Calculations on ScInTe₂ (R3̄m) (compare: mixture) with LDA against the same mixture relaxed again yield an energy in LDA above the mixture of its competing phases of 9 meV per atom.